{"compound": "Sc3HfSn2N2", "space_group": "P3m1, No. 156", "method": "MACE-MPA-0 (machine-learned potential)", "unit cell volume [Å³]": 136.7, "number of formula units Z": 1}
{"compound": "LaCu3FeHfTi2O12", "space_group": "P-1, No. 2", "method": "r2SCAN+U", "unit cell volume [Å³]": 215.2, "number of atoms in the cell": 20}
{"compound": "NiPt6In", "space_group": "P4/mmm, No. 123", "method": "MACE-MPA-0 (machine-learned potential)", "unit cell volume [Å³]": 124.8, "number of formula units Z": 1, "volume per atom [Å³]": 15.60}
{"compound": "Ba2PdSn", "space_group": "Pmmn, No. 59", "method": "r2SCAN", "unit cell volume [Å³]": 287.3, "number of atoms in the cell": 8}
{"compound": "Ge2Sb2Se5", "space_group": "P-3m1, No. 164", "method": "HSE06+D3", "unit cell volume (9 atoms) [Å³]": 212.2}
{"compound": "Cs2Ba4I9", "space_group": "P-1, No. 2", "method": "r2SCAN+rVV10", "unit cell volume (Z = 2) [Å³]": 1410, "volume per atom [Å³]": 46.99}
{"compound": "Y2Ni3MnGe4", "space_group": "P-4m2, No. 115", "method": "PBEsol", "unit cell volume [Å³]": 157.1, "number of formula units Z": 1}
{"compound": "RbMgAsBrCl5", "space_group": "P1, No. 1", "method": "PBEsol", "unit cell volume (9 atoms) [Å³]": 270.6}
{"compound": "rock-salt NbC", "space_group": "Fm-3m", "method": "r2SCAN", "unit cell volume [Å³]": 90.03, "number of formula units Z": 4}
{"compound": "MgLa2CoC", "space_group": "P4/mmm, No. 123", "method": "r2SCAN", "unit cell volume (5 atoms) [Å³]": 109.7, "volume per atom [Å³]": 21.94}
{"compound": "Lu2GaAlO6", "space_group": "Cm, No. 8", "method": "PBE", "unit cell volume [Å³]": 250.1, "number of formula units Z": 2}
{"compound": "Ta3V5O20", "space_group": "P1, No. 1", "method": "r2SCAN+U", "unit cell volume (Z = 1) [Å³]": 449.4, "volume per atom [Å³]": 16.05}
{"compound": "TaWC2", "space_group": "P3m1, No. 156", "method": "r2SCAN", "unit cell volume [Å³]": 53.53, "number of atoms in the cell": 4}
{"compound": "CdIn2SiO4", "space_group": "P-3m1, No. 164", "method": "r2SCAN+rVV10", "unit cell volume [Å³]": 114.9, "number of atoms in the cell": 8}
{"compound": "Ba3HfZr2O9", "space_group": "P4/mmm", "method": "PBE", "unit cell volume [Å³]": 225.5, "number of formula units Z": 1}
{"compound": "HfRhAl", "space_group": "Pnma, No. 62", "method": "r2SCAN", "unit cell volume (Z = 4) [Å³]": 202.1}
{"compound": "AuInS2", "space_group": "P-4m2, No. 115", "method": "HSEsol", "unit cell volume (4 atoms) [Å³]": 93.40}
{"compound": "In5BP4Sb2", "space_group": "Cm", "method": "MACE-MPA-0 (machine-learned potential)", "unit cell volume [Å³]": 637.8, "number of atoms in the cell": 24}
{"compound": "AgAu2V3O12", "space_group": "C2/c, No. 15", "method": "r2SCAN", "unit cell volume [Å³]": 1107, "number of formula units Z": 4}
{"compound": "Mn5Pt", "space_group": "Pmmm, No. 47", "method": "PBEsol", "unit cell volume (Z = 1) [Å³]": 67.28, "volume per atom [Å³]": 11.21}
{"compound": "ordered Sn0.375Ge0.25Si0.375", "space_group": "Cm, No. 8", "method": "LDA", "unit cell volume [Å³]": 396.6, "number of atoms in the cell": 16, "volume per atom [Å³]": 24.79}
{"compound": "SrHOBr", "space_group": "P3m1, No. 156", "method": "MACE-MPA-0 (machine-learned potential)", "unit cell volume [Å³]": 82.51, "number of atoms in the cell": 4, "volume per atom [Å³]": 20.63}
{"compound": "Mo3NbO8", "space_group": "P2/m, No. 10", "method": "PET-OMat-S (machine-learned potential)", "unit cell volume [Å³]": 147.3, "number of atoms in the cell": 12}
{"compound": "NaAgBe2Sb2", "space_group": "C2/m", "method": "r2SCAN", "remark": "doubtful: this method may have relaxed the cell to another structure than the given one", "unit cell volume (12 atoms) [Å³]": 253.8}